Computed values

Calculations on Th2Pd2Sn (P4/mbm) with r2SCAN yield a ΔHf of -0.89 eV per atom.